DFT results

With r2SCAN+rVV10, we obtain for RuAl (110) in contact with MnP-type IrSi (011) (remark: this method failed its lab check) a work of interfacial separation per unit area of 4.17 J m-2, a work of adhesion (lesser of the work of separation and twice the metal surface energy) of 4.17 J m-2 and a Young's contact angle of 57 deg.

With r2SCAN+rVV10, we obtain for cubic K2SiF6 (111) grown on cubic BaF2 (111) an interface separation energy of 0.260 J m-2, a minimum interfacial distance of 2.55 angstrom and an interface dipole potential of -0.392 eV.

With r2SCAN+rVV10, we obtain for Pnma TiSi(210) on Fm-3m NbN(100) an interface separation energy of 1.86 J m-2, a minimum interfacial distance of 1.92 angstrom and a work function of TiSi minus that of NbN of 1.24 eV.

Calculations on fcc Pd (110) grown on perovskite YScO3 (100) with r2SCAN+rVV10 (remark: this method failed a lab check: work of separation) yield an interface separation energy of 1.70 J m-2.

Calculations on CaFe2O4-type SrIn2O4 (001) grown on orthorhombic CaSc2O4 (001) with r2SCAN+rVV10 yield an interface separation energy of 2.92 J m-2, a minimum interfacial distance of 2.11 angstrom and an interface dipole potential of 0.10 eV.

Calculations on C15 HfMo2 (110) grown on HfO2 (010) (Pbca) with r2SCAN+rVV10 (remark: this method failed a lab check: work of separation) yield an interface separation energy of 2.79 J m-2.

Calculations on rhombohedral NiS (11-20) grown on rhombohedral RbLuS2 (10-14) with r2SCAN+rVV10 (remark: this method failed a lab check: work of separation) yield an interface separation energy of 0.575 J m-2.

With r2SCAN+rVV10, we obtain for P4/nmm ZrSiS(001) on I41/amd TiO2(112) (remark: this method failed a lab check: work of separation) an interface separation energy of 0.24 J m-2.

Calculations on orthorhombic YCuS2 (101) grown on orthorhombic Na2S5 (001) with r2SCAN+rVV10 yield an interface separation energy of 0.51 J m-2, a minimum interfacial distance of 2.27 angstrom and an interface dipole potential of 0.96 eV.

Calculations on trigonal BaSb2O6 (11-20) grown on zircon-type HfSiO4 (110) with r2SCAN+rVV10 yield an interface separation energy of 1.73 J m-2, a minimum interfacial distance of 1.62 angstrom and an interface dipole potential of -0.37 eV.

Calculations on R-3m Sb(0001) on Immm K2PtS2(001) with r2SCAN+rVV10 (remark: this method failed a lab check: work of separation) yield an interface separation energy of 0.349 J m-2.

With r2SCAN+rVV10, we obtain for Co(0001) on MgO(110) (rock salt structure) (remark: this method failed a lab check: a work of adhesion's change between two substrates) a work of interfacial separation per unit area of 1.86 J m-2, a work of adhesion (lesser of the work of separation and twice the metal surface energy) of 1.86 J m-2 and a Young's contact angle of 106 deg.

Calculations on I-4 Ni3P(100) on Pnma NiSi(111) with r2SCAN+rVV10 yield an interface separation energy of 3.60 J m-2, a minimum interfacial distance of 2.14 angstrom and a work function of Ni3P minus that of NiSi of 0.234 eV.

With r2SCAN+rVV10, we obtain for trigonal TiSe2 (0001) grown on β′-TaRu (101) an interface separation energy of 1.89 J m-2, a minimum interfacial distance of 2.50 angstrom and a work function of TiSe2 minus that of TaRu of 0.831 eV.

Calculations on C49 ZrSi2 (010) grown on cubic HfC (100) with r2SCAN+rVV10 yield an interface separation energy of 2.36 J m-2, a minimum interfacial distance of 1.89 angstrom and a work function of ZrSi2 minus that of HfC of 0.328 eV.

With r2SCAN+rVV10, we obtain for layered antiperovskite Na4OI2 (001) grown on chalcopyrite AgInTe2 (001) an interface separation energy of 0.167 J m-2, a minimum interfacial distance of 3.30 angstrom and an interface dipole potential of -0.271 eV.

With r2SCAN+rVV10, we obtain for cubic ZnSe (110) grown on tetragonal CuGaSe2 (110) an interface separation work (W_sep) of 1.07 J m-2, a minimum distance across the interface of 2.38 angstrom and an interface dipole energy of -0.16 eV.

With r2SCAN+rVV10, we obtain for hexagonal MnAs (10-10) grown on cubic SrTiO3 (110), lattice match 4 (remark: this method failed a lab check: work of separation) an interface separation energy of 0.699 J m-2.

With r2SCAN+rVV10, we obtain for Pm-3m ScRh3(111) on P63mc AlN(11-20) (remark: this method failed a lab check: work of separation) an interface separation energy of 2.56 J m-2.

Calculations on cubic KTaO3 (110) grown on hexagonal Si3N4 (10-10) with r2SCAN+rVV10 yield an interface separation energy of 1.45 J m-2, a minimum interfacial distance of 1.66 angstrom and an interface dipole potential of -1.67 eV.

Calculations on I4122 CdAs2(100) on Pmn21 Ag3PSe4(010) with r2SCAN+rVV10 yield an interface separation energy of 0.47 J m-2, a minimum interfacial distance of 2.60 angstrom and an interface dipole potential of -0.25 eV.

With r2SCAN+rVV10, we obtain for trigonal SnS2 (0001) grown on tetragonal ZrO2 (101) an interface separation energy of 0.471 J m-2, a minimum interfacial distance of 3.03 angstrom and an interface dipole potential of -0.579 eV.

Calculations on 4H SiC (11-20) grown on hexagonal CdSe (11-20) with r2SCAN+rVV10 yield an interface separation energy of 0.977 J m-2, a minimum interfacial distance of 2.03 angstrom and an interface dipole potential of -0.0498 eV.

Calculations on hexagonal LaCu2 (0001) grown on cubic Sc3InN (100) with r2SCAN+rVV10 yield an interface separation energy of 2.72 J m-2, a minimum interfacial distance of 2.05 angstrom and a work function of LaCu2 minus that of Sc3InN of 0.974 eV.